Calculated properties

Ga7Sn (space group No. 139)
functional: DFT-r2SCAN
minimum Ga–Ga interatomic distance: 2.89 Å
Ga–Sn nearest-neighbor distance: 2.89 Å

TlBC4N4 (space group No. 88)
functional: DFT-r2SCAN
C–N nearest-neighbor distance: 1.15 Å
B–C nearest-neighbor distance: 1.58 Å
Tl–N nearest-neighbor distance: 3.00 Å

MoRu3 (space group No. 187)
functional: DFT-r2SCAN
minimum Ru–Ru interatomic distance: 2.64 Å
Mo–Ru nearest-neighbor distance: 2.73 Å

K2SiO3 (space group No. 64)
functional: DFT-r2SCAN
Si–O nearest-neighbor distance: 1.60 Å
K–O nearest-neighbor distance: 2.68 Å

YRh3 (space group R-3m)
functional: DFT-r2SCAN
minimum Rh–Rh interatomic distance: 2.61 Å
Y–Rh nearest-neighbor distance: 3.00 Å

Sc2Ni3Si4 (space group No. 64)
functional: DFT-r2SCAN
Ni–Si nearest-neighbor distance: 2.30 Å
Sc–Si nearest-neighbor distance: 2.76 Å

CsFe2Se3 (space group Cmcm)
functional: r²SCAN+rVV10
Fe–Se nearest-neighbor distance: 2.34 Å
Cs–Se nearest-neighbor distance: 3.68 Å

Sr3Rh2Bi4 (space group No. 12)
functional: r²SCAN+rVV10
Rh–Bi nearest-neighbor distance: 2.69 Å
Sr–Rh nearest-neighbor distance: 3.16 Å
Sr–Bi nearest-neighbor distance: 3.39 Å

In8GaBi6 (space group R-3)
functional: r²SCAN+rVV10
In–Bi nearest-neighbor distance: 3.08 Å
Ga–Bi nearest-neighbor distance: 3.15 Å

V6Mo5Mn (space group No. 71)
functional: DFT-r2SCAN
V–Mo nearest-neighbor distance: 2.62 Å
V–Mn nearest-neighbor distance: 2.63 Å

Mg5Sn2 (space group No. 63)
functional: DFT-r2SCAN
Mg–Sn nearest-neighbor distance: 2.87 Å

Ba3Bi2O6 (space group No. 139)
functional: DFT-r2SCAN
Bi–O nearest-neighbor distance: 2.09 Å
Ba–O nearest-neighbor distance: 2.51 Å

Cu5In (space group No. 12)
functional: DFT-r2SCAN
minimum Cu–Cu interatomic distance: 2.52 Å
Cu–In nearest-neighbor distance: 2.66 Å

Sc2Co3Al (space group No. 166)
functional: DFT-r2SCAN
minimum Co–Co interatomic distance: 2.47 Å
Co–Al nearest-neighbor distance: 2.52 Å
Sc–Co nearest-neighbor distance: 2.88 Å

NaSrPaO4 (space group Imma)
functional: DFT-r2SCAN
Pa–O nearest-neighbor distance: 2.08 Å
Na–O nearest-neighbor distance: 2.36 Å
Sr–O nearest-neighbor distance: 2.49 Å

SrNiIrB2 (space group No. 119)
functional: DFT-r2SCAN
Ir–B nearest-neighbor distance: 2.07 Å
Ni–B nearest-neighbor distance: 2.07 Å
Sr–B nearest-neighbor distance: 3.17 Å

K2LaYS4 (space group P2/m)
functional: r²SCAN+rVV10
Y–S nearest-neighbor distance: 2.77 Å
La–S nearest-neighbor distance: 2.88 Å
K–S nearest-neighbor distance: 3.15 Å

Ga6Ge5 (space group R-3c)
functional: DFT-r2SCAN
minimum Ge–Ge interatomic distance: 2.45 Å
Ga–Ge nearest-neighbor distance: 2.50 Å

NaLi2US4 (space group No. 119)
functional: DFT-r2SCAN
U–S nearest-neighbor distance: 2.50 Å
Li–S nearest-neighbor distance: 2.63 Å
Na–S nearest-neighbor distance: 2.72 Å

Zr2Pd2AlSb (space group No. 122)
functional: DFT-r2SCAN
Zr–Pd nearest-neighbor distance: 2.66 Å
Pd–Al nearest-neighbor distance: 2.69 Å
Pd–Sb nearest-neighbor distance: 2.75 Å

LaPd4Pt (space group No. 65)
functional: DFT-r2SCAN
Pd–Pt nearest-neighbor distance: 2.68 Å
La–Pd nearest-neighbor distance: 3.08 Å

CuIn2Te4 (space group No. 12)
functional: r²SCAN+rVV10
Cu–Te nearest-neighbor distance: 2.68 Å
In–Te nearest-neighbor distance: 2.78 Å

Tl2Ca2USe6 (space group No. 12)
functional: r²SCAN+rVV10
U–Se nearest-neighbor distance: 2.69 Å
Ca–Se nearest-neighbor distance: 2.94 Å
Tl–Se nearest-neighbor distance: 3.20 Å

PrHoSe3 (space group No. 63)
functional: r²SCAN+rVV10
Ho–Se nearest-neighbor distance: 2.75 Å
Pr–Se nearest-neighbor distance: 2.93 Å

SrMnRhGe2 (space group No. 119)
functional: DFT-r2SCAN
Mn–Ge nearest-neighbor distance: 2.50 Å
Rh–Ge nearest-neighbor distance: 2.50 Å
Sr–Ge nearest-neighbor distance: 3.26 Å

KAu3TiSe4 (space group P-43m)
functional: r²SCAN+rVV10
Ti–Se nearest-neighbor distance: 2.42 Å
Au–Se nearest-neighbor distance: 2.63 Å
K–Se nearest-neighbor distance: 3.00 Å

MnCo2InN (space group No. 123)
functional: DFT-r2SCAN
Co–N nearest-neighbor distance: 1.94 Å
Mn–N nearest-neighbor distance: 1.95 Å
Mn–In nearest-neighbor distance: 2.75 Å

CsLiThO3 (space group No. 63)
functional: DFT-r2SCAN
Li–O nearest-neighbor distance: 1.92 Å
Th–O nearest-neighbor distance: 2.33 Å
Cs–O nearest-neighbor distance: 3.26 Å

Tl2GaCrO6 (space group No. 12)
functional: DFT-r2SCAN
Ga–O nearest-neighbor distance: 1.96 Å
Cr–O nearest-neighbor distance: 1.97 Å
Tl–O nearest-neighbor distance: 2.12 Å

TmCuW2O8 (space group No. 13)
functional: DFT-r2SCAN
W–O nearest-neighbor distance: 1.79 Å
Cu–O nearest-neighbor distance: 2.05 Å
Tm–O nearest-neighbor distance: 2.18 Å

Mg4ZnGa (space group No. 166)
functional: DFT-r2SCAN
Mg–Ga nearest-neighbor distance: 2.78 Å
Mg–Zn nearest-neighbor distance: 2.79 Å

LaMgRh (space group Pnma)
functional: DFT-r2SCAN
Mg–Rh nearest-neighbor distance: 2.72 Å
La–Rh nearest-neighbor distance: 3.03 Å